crystal  space group  method  calculated band gap in one spin channel [eV]
orthorhombic Sr₂MnInSe₅ (strontium manganese indium selenide)  #36  hybrid DFT (HSE06)  2.44